Computed values

Task: estimate the AM05 result for BaSr3Pd [Pm-3m].
Answer: volume of the unit cell (Z = 1) 210.0 Å³ and volume per atom 41.99 Å³

Q: What does r²SCAN give for Gd2BeB2C2 [Cmmm]?
A: The unit cell volume is 184.2 Å³ and the number of formula units Z is 2.

Q: What does r²SCAN give for TaPtIn [F-43m]?
A: The cell volume V is 241.6 Å³ and the number of formula units Z is 4.

Task: estimate the GGA-PBEsol result for hcp Y [P6_3/mmc].
Answer: cell volume (2 atoms) 62.72 Å³

Task: estimate the GGA-PBEsol result for NiCuAl [P3m1].
Answer: unit cell volume 36.09 Å³ and number of atoms in the cell 3

Q: What does PBE+U give for BaSrCo4O8 [Imm2]?
A: The unit cell volume is 421.1 Å³, the number of formula units Z is 2 and the volume per atom is 15.04 Å³.

Q: What does GGA-PBE give for Li3PS4 [I-42m]?
A: The cell volume V is 317.7 Å³, the number of atoms in the cell is 16 and the volume per atom is 19.86 Å³.

Task: estimate the GGA-PBEsol result for HfSiO4 [I4_1/amd].
Answer: unit cell volume 258.4 Å³ and number of atoms in the cell 24

Q: What does AM05 give for Sc2Zn [I4/mmm]?
A: The unit-cell volume (Z = 2) is 121.3 Å³.

Q: What does r2SCAN+rVV10 give for FrKNaBi [P-3m1]?
A: The cell volume V (8 atoms) is 351.8 Å³.

Q: What does r²SCAN give for InGa3Sb4 [R3m]?
A: The unit cell volume (hexagonal axes) is 730.5 Å³ and the number of formula units Z is 3.

Task: estimate the GGA-PBEsol result for Pd5CdAs [P4/mmm].
Answer: cell volume V (Z = 1) 110.3 Å³

Q: What does r²SCAN give for Cs2KPa2O7 [I4/mmm]?
A: The volume of the unit cell is 461.0 Å³ and the number of formula units Z is 2.

Q: What does r²SCAN give for Sn2GeSi3N8 [Pm]?
A: The volume of the unit cell is 173.4 Å³ and the number of formula units Z is 1.

Q: What does DFT-LDA give for In3Al3P2Sb4 [P3m1]?
A: The cell volume V is 336.0 Å³ and the number of formula units Z is 1.

Task: estimate the r²SCAN result for LaNb3Ga2B4 [P2/c].
Answer: cell volume V (Z = 8) 1182 Å³